DFT results

[r²SCAN] BaInBF6 (#1): calculated V(dE_g/dV) = 0.96 eV, calculated volume deformation potential of the minimum direct band gap = -1.07 eV
[r²SCAN] PbC4NH5S2 (#2): calculated V(dE_g/dV) = -0.22 eV, calculated volume deformation potential of the minimum direct band gap = 0.24 eV